When UHSI (space group R3m) is calculated with r²SCAN+rVV10 shifted to the HSE06 gap, the calculated absorption onset relative to the band gap is 0.28 eV, the direct absorption onset at α = 10 μm⁻¹ is 2.71 eV, the absorption coefficient at 589 nm from direct transitions is 0.00 per μm and the ideal solar cell efficiency for a 0.5 μm thick absorber with direct absorption only is 8.2 %. We ran DFT (r2SCAN) on Mg2CdO3 (space group Cc) and found that its wavenumber of the most intense infrared band is 495 cm^-1, its absolute infrared intensity of the most intense band is 519 km/mol, its sum of IR intensities is 3022 km/mol and its highest longitudinal-optic (LO) polar mode frequency is 655 cm^-1. We ran DFT (r2SCAN) on Sn2Ir3Sr (space group P6/mmm) and found that its minimum iridium–tin bond distance d_min is 2.66 Å and its minimum strontium–tin bond distance d_min is 3.39 Å. We ran r²SCAN+rVV10 on amorphous SiO2-CaO-La2O3 (molar ratio 59.7:29.8:10.5) (remark: a learned potential made the glass; this method failed its lab check; its conductivities tend to be low) and found that its thermal conductivity (Allen-Feldman, 300 K) is 0.679 W/m-K and its thermal diffusivity at 300 K is 0.335 mm²/s. We ran DFT (r2SCAN) on Mn3S4 (space group Fd-3m) and found that its wavelength at the reflectance minimum is 600 nm and its R_min at the reflectivity dip is 20 %. When Co2WSi2 (space group Fmmm) is calculated with mBEEF, the atomic volume is 11.8 Å^3/atom. When CuMg2Sr2BaLiP4 (space group P3) is calculated with hybrid DFT (HSE06), the calculated VBM–CBM gap is 1.29 eV. We ran r²SCAN with spin–orbit coupling on valence-band holes in BiCaO3 (space group R3) and found that its thermopower at 600 K for a doping level of 1e+18 cm⁻³ is 757 uV/K, its thermopower at 600 K for a doping level of 1e+19 cm⁻³ is 559 uV/K, its thermopower at 600 K for a doping level of 1e+20 cm⁻³ is 361 uV/K and its thermopower at 600 K for a doping level of 1e+21 cm⁻³ is 164 uV/K. We ran GLLB-SC on SrS3 (space group Aea2) and found that its hole eff. mass (directional harmonic avg.) is 0.871 mₑ. When SnPb2SeTe2 (space group Immm) is calculated with DFT (r2SCAN) (remark: doubtful: it includes the strain energy of another functional's geometry), the heat of formation is -0.45 eV/atom. When ZnBaAsF (space group P4/nmm) is calculated with hybrid DFT (HSE06), the high-frequency dielectric constant is 6.69, the n is 2.59, the n_max − n_min is 0.644, the electronic zero-frequency reflectivity R(0) is 0.196 and the αe is 13.4 Å³ per formula unit. We ran r²SCAN+U on Mo2Gd2O7 (100) (space group I4_1/a) (outermost layer a half-occupied layer of O, subsurface a half-occupied layer of GdMo, a half-occupied layer of O and GdMoO3) and found that its local magnetic moment of the topmost Mo atoms is 1.09 μ_B and its local magnetic moment of the topmost Gd atoms is 6.79 μ_B. We ran DFT (r2SCAN) on SnInCuS4 (space group Imma) and found that its ion-clamped dielectric constant (r²SCAN) is 8.92. We ran r²SCAN+rVV10 on Fm-3m YH2(110) on Ia-3 Gd2O3(110) and found that its minimum interfacial distance is 2.17 Å and its interface dipole is 0.591 eV. We ran r²SCAN+rVV10 on CdLaSi (space group Cmcm) and found that its average DOS within approximately ±0.4 eV of the Fermi level is 0.595 states/eV per atom. We ran r²SCAN+U on U2KO6 (space group F-43m) and found that its spontaneous magnetization is 0.077 T. We ran r²SCAN shifted to the HSE06 gap on NbNaO2 (space group P6_3/mmc) and found that its calculated absorption onset relative to the band gap is 0.14 eV, its direct absorption onset at α = 10 μm⁻¹ is 2.66 eV, its absorption coefficient at 589 nm from direct transitions is 0.00 per μm and its ideal solar cell efficiency for a 0.5 μm thick absorber with direct absorption only is 13.3 %. When TaLaN3 (space group Cm) is calculated with DFT (r2SCAN), the me* is 0.91 mₑ. When MgNiPt6 (space group P4/mmm) is calculated with DFT (r2SCAN), the maximum local spin magnetic moment μ_spin within a sphere is 1.03 μ_B. We ran r²SCAN+rVV10 on amorphous Te36S25Se25Ge14 (remark: a learned potential made the glass; this method failed its lab check; its conductivities tend to be low) and found that its vibrational thermal conductivity at 600 K in the Allen–Feldman model is 0.133 W/m-K. We ran HSE06 with spin–orbit coupling on BiCa2Ba2SbS (space group I4mm) and found that its intrinsic electron or hole concentration at 300 K is 1.3e+14 cm⁻³, its intrinsic electron or hole concentration at 600 K is 9.2e+16 cm⁻³ and its intrinsic electron or hole concentration at 900 K is 1.2e+18 cm⁻³. We ran r²SCAN+U on VMn2O4 (space group P1) and found that its valence band effective density of states Nv at 300 K is 1.2e+20 cm⁻³, its energy separation to the next valence band of the same spin is 0.02 eV and its energy separation between the spin-up and spin-down valence-band maxima is 1.18 eV. We ran DFT (LDA) on Ta2Nb2CN3 (space group Pm) (remark: doubtful: it includes the strain energy of another functional's geometry) and found that its heat of formation is -1.26 eV/atom. We ran r²SCAN+U+rVV10 shifted to the HSE06 gap on C2H6KO10P2V2 (space group P-1) and found that its direct absorption onset at α = 1 μm⁻¹ is 3.75 eV, its calculated absorption onset relative to the band gap is 0.24 eV, its direct absorption onset at α = 10 μm⁻¹ is 5.58 eV, its absorption coefficient at 589 nm from direct transitions is 0.00 per μm and its ideal solar cell efficiency for a 0.5 μm thick absorber with direct absorption only is 0.4 %.